compound & symmetry & method & result \\
\hline
BiP₄Y₅ & R-3m, rhombohedral & r2SCAN+rVV10 & volume of the unit cell (hexagonal axes) 725.1 Å³; number of formula units Z 3; volume per atom 24.17 Å³ \\
Br₂NiO₆ & P2₁, monoclinic & r2SCAN+U & volume of the unit cell 253.8 Å³; number of atoms in the cell 18 \\
MgNb₂O₉Pb₃ & P-3m1, trigonal & MACE-MPA-0 (machine-learned potential) & unit cell volume (Z = 1) 205.4 Å³ \\
Ga2InAs3 & P3m1 & PET-OMat-S (machine-learned potential) & unit-cell volume 154.7 Å³; number of formula units Z 1 \\
CdCe₂N₂Te₂ & P4₂/nmc, tetragonal & r2SCAN+rVV10 & cell volume 324.8 Å³; number of formula units Z 2 \\
Ge₂SSe & R3m, rhombohedral & rVV10 & unit cell volume (hexagonal axes) 295.0 Å³; number of atoms in the cell 12; volume per atom 24.59 Å³ \\
Pb₂STe & R-3m, rhombohedral & DFT (r2SCAN) & cell volume V (hexagonal axes, 12 atoms) 366.1 Å³ \\
Cu₃Ga & Pm-3m, cubic & DFT (LDA) & conventional cell volume (Z = 1) 46.29 Å³ \\
La₂NiO₂ & I4/mmm, tetragonal & vdW-DF2 & volume of the conventional unit cell 220.0 Å³; number of formula units Z 2 \\
YNiB2 & Amm2 & DFT (LDA) & unit-cell volume (Z = 2) 103.0 Å³ \\
WTaS3Se & Pm & PBE+D3(BJ) & volume of the unit cell 225.2 Å³; number of formula units Z 2 \\
Ge₅Sn & Imm2, orthorhombic & GFN1-xTB (tight binding) & conventional cell volume 304.8 Å³; number of atoms in the cell 12 \\
L10 PdNi & P4/mmm & MACE-MPA-0 (machine-learned potential) & conventional cell volume 26.49 Å³; number of atoms in the cell 2 \\
AgWO₃(OH)·H₂O & P2₁, monoclinic & r2SCAN+rVV10 & unit cell volume (Z = 2) 197.0 Å³ \\
Ag₄GeSiTe₆ & Cm, monoclinic & MACE-MPA-0 (machine-learned potential) & volume of the unit cell (24 atoms) 772.5 Å³ \\
AlN₂Ti & Pmmn, orthorhombic & DFT (r2SCAN) & volume of the conventional unit cell 84.04 Å³; number of formula units Z 2; volume per atom 10.50 Å³ \\
rocksalt CCo & - & r2SCAN+rVV10 & cell volume V (Z = 4) 62.88 Å³; volume per atom 7.860 Å³ \\
GeSiC2 & P-4m2 & PET-MAD-S 1.6 (machine-learned potential) & unit cell volume 44.51 Å³; number of formula units Z 1 \\
PtSr₂Zn & P2₁/m, monoclinic & PET-OMAD-S (machine-learned potential) & unit cell volume 219.1 Å³; number of atoms in the cell 8; volume per atom 27.39 Å³ \\
Ta2H & C2/m & SevenNet-l3i5 (machine-learned potential) & unit cell volume (Z = 2) 77.48 Å³ \\
Hf₃O₈Ti & Pmm2, orthorhombic & DFT-PBE & unit-cell volume 132.4 Å³; number of formula units Z 1 \\
N₂NiSe₂ & C2/m, monoclinic & r2SCAN+rVV10 & unit cell volume 199.3 Å³; number of atoms in the cell 10 \\
Au & Fm-3m, cubic & DFT (r2SCAN) & cell volume 70.27 Å³; number of atoms in the cell 4 \\
Ca₂Na₂O₁₀V₃ & I4/mmm, tetragonal & PBE+U & volume of the conventional unit cell 395.1 Å³; number of atoms in the cell 34 \\